First-principles data

Within DFT-r2SCAN, hexagonal MnAl6Sn2 (#189) (remark: another spin order may be lower) is found to have a net magnetic moment of 0.70 μB/formula unit.